Simulation summary

IrGaSi (#41), temperature: 300
functional: derived from AMSET without the carriers' screening of phonons (r2SCAN's bands fitted to HSE06's, with spin-orbit coupling), and from the phonons' Boltzmann equation (r2SCAN)
ZT_max (n-type, T = 900 K, κph scaled from 300 K): 0.61

wurtzite magnesium selenide (#186)
functional: derived from AMSET without the carriers' screening of phonons (r2SCAN's bands fitted to HSE06's, with spin-orbit coupling), and from the phonons' Boltzmann equation (r2SCAN)
ZT_max (n-type, T = 900 K, κph scaled from 300 K): 0.051